| Compound | Space group | Theory | net spin moment [Bohr magnetons per atom] |
|---|---|---|---|
| Li4MnNb2WO12 | P1 | r²SCAN | 0.0 |
| NaBaNpCl6 | P-31c | r²SCAN+U | 0.4 |